{"formula": "Ca3Zn2As2Se2", "sg": "R-3m", "xc": "r2SCAN+rVV10", "unit-cell volume (hexagonal axes, 27 atoms) [Å³]": 616.4}